First-principles data

At the r2SCAN+rVV10 level, the (010) surface of BaLaAgTe3 in Cmcm (ending in Ba over 2 Te) shows a surface energy σ of 0.56 J m-2.
At the MACE-MPA-0 (machine-learned potential) level, an OSc$_{2}$Zr(100) slab in Cmmm, No. 65 (film thickness 9.5 Å) shows a surface energy σ of 1.16 J m-2.
According to r2SCAN+rVV10, an As$_{4}$Ga$_{3}$In(110) slab in P-43m, No. 215 has a surface energy σ of 0.79 J m-2.
At the HSE06 hybrid DFT level, a CuH$_{2}$Ti$_{2}$(100) slab in I4/mmm, No. 139 (film thickness 7.8 Å) (remark: doubtful: it includes the strain energy of another functional's geometry) shows a surface energy σ of 1.86 J m-2.
According to r2SCAN+rVV10, a Be$_{4}$MgS$_{5}$(10-3) slab in P2$_{1}$, No. 4 has a surface energy σ of 0.73 J m-2.
According to r2SCAN+rVV10, a CoGa$_{11}$Se$_{30}$(010) slab in P1, No. 1 has a surface energy σ of 0.16 J m-2.
According to r2SCAN meta-GGA, a Co$_{3}$Fe$_{8}$HoTi(001) slab in Imm2, No. 44 has a surface energy σ of 2.26 J m-2.
At the r2SCAN+rVV10 level, an InMgSbTe(11-20) slab in R3m, No. 160 shows a surface energy σ of 0.52 J m-2.
According to r2SCAN meta-GGA, a Ba$_{2}$Hf$_{3}$O$_{8}$(100) slab in C2/m, No. 12 has a surface energy σ of 0.65 J m-2.
At the r2SCAN meta-GGA level, an AlGe$_{3}$Hf$_{2}$(113) slab in Amm2, No. 38 shows a surface energy σ of 1.52 J m-2.
According to MACE-MPA-0 (machine-learned potential), an AgGaSTe(010) slab in Cc, No. 9 (film thickness 4.2 Å) has a surface energy σ of 0.19 J m-2.
According to r2SCAN+rVV10, an AcSe(100) slab in Fm-3m, No. 225 has a surface energy σ of 0.68 J m-2.